crystal; symmetry; method; result
Ba₃SrNiO₅; P4/nmm; r²SCAN+U; "unit cell volume 360.6 Å³; number of atoms in the cell 20"
K₄Ga₃BC₄; Imm2; hybrid DFT (HSE06); "unit cell volume 395.1 Å³; number of formula units Z 2; volume per atom 16.46 Å³"
ZrTi₃Se₈; R3̄m; r²SCAN+D3(BJ); "unit cell volume (hexagonal axes) 843.3 Å³; number of atoms in the cell 36; volume per atom 23.43 Å³"
BeZn₄Se₅; R3m; r²SCAN+D3(BJ)-ATM; "unit cell volume (hexagonal axes) 641.4 Å³; number of atoms in the cell 30; volume per atom 21.38 Å³"
WMoSe4; P-6m2; PBE+D3(BJ); "unit cell volume 118.8 Å³; number of atoms in the cell 6"
Ba₂AuIn; P4/mmm; DFT (r2SCAN); "unit cell volume 140.3 Å³; number of formula units Z 1"
In4Al3As2Sb5; R3m; BEEF-vdW; unit cell volume (hexagonal axes, Z = 3) 1356 Å³
LiZn₂GaSe₄; I4̄2m; r²SCAN+rVV10; "unit cell volume 361.3 Å³; number of atoms in the cell 16"
In3GaAsSb3; Pmm2; PET-MAD-S 1.6 (machine-learned potential); "unit cell volume 253.6 Å³; number of formula units Z 1"
Rb₂CdZnF₆; Fm3̄m; AM05; "unit cell volume 629.3 Å³; number of atoms in the cell 40"
SrLaPd₂As₂O₂; P4mm; DFT (r2SCAN); "unit cell volume 156.1 Å³; number of formula units Z 1"
Y₂Pt₂GaSn₂; P1; DFT (PBEsol); "unit cell volume 144.7 Å³; number of atoms in the cell 7"
SbPO2F6; P-1; r²SCAN+rVV10; "unit cell volume 271.4 Å³; number of atoms in the cell 20; volume per atom 13.57 Å³"
B1 hafnium nitride; -; DFT (r2SCAN); unit cell volume (8 atoms) 91.81 Å³
Sc₂HfZr₂Co₂; P1; DFT (PBEsol); "unit cell volume 262.4 Å³; number of formula units Z 2"
rubidium trisulfide; Cmc2₁; PET-OMat-S (machine-learned potential); unit cell volume (Z = 4) 642.8 Å³
BaAgPuO₅; C2/c; DFT (r2SCAN); "unit cell volume (32 atoms) 561.6 Å³; volume per atom 17.55 Å³"
KHg₂GaSe₄; I4̄; hybrid DFT (HSE06); "unit cell volume 488.9 Å³; number of formula units Z 2; volume per atom 30.56 Å³"
sodium alanate; I4₁/a; DFT (r2SCAN); unit cell volume (Z = 4) 271.3 Å³
zinc selenite; Pnma; DFT (r2SCAN); "unit cell volume 229.2 Å³; number of atoms in the cell 20; volume per atom 11.46 Å³"
Ge₅SiC₄; Imm2; GFN1-xTB (tight binding); "unit cell volume 291.6 Å³; number of formula units Z 2"
Mg₂HgZnS₄; R3m; PET-OMat-S (machine-learned potential); "unit cell volume (hexagonal axes) 558.6 Å³; number of formula units Z 3; volume per atom 23.27 Å³"
CuIn2PS2; I-4m2; rev-vdW-DF2; unit cell volume (12 atoms) 275.6 Å³
Ca₆Mg₁₉Al₄; F4̄3m; DFT (r2SCAN); unit cell volume (Z = 4) 2905 Å³
CaSc₂Zn₉; R3̄m; DFT (r2SCAN); "unit cell volume (hexagonal axes) 602.6 Å³; number of formula units Z 3; volume per atom 16.74 Å³"
barium hexafluoropalladate; Fm3̄m; DFT (PBEsol); "unit cell volume (32 atoms) 697.2 Å³; volume per atom 21.79 Å³"
Ga₂In₃BN₆; Cm; PET-OMat-S (machine-learned potential); unit cell volume (Z = 2) 305.0 Å³
nickel(II) telluride; R3̄m; DFT-LDA; unit cell volume (hexagonal axes, Z = 6) 239.4 Å³
TiRu; P-6m2; DFT (PBEsol); unit cell volume (Z = 1) 29.08 Å³
Y5Ge3; P63/mcm; DFT (r2SCAN); "unit cell volume 402.7 Å³; number of atoms in the cell 16"
CoRu₃; C2/m; hybrid DFT (HSE06); unit cell volume (8 atoms) 100.2 Å³
InGa₅PAs₅; P3m1; PET-OMAD-S (machine-learned potential); unit cell volume (Z = 1) 278.1 Å³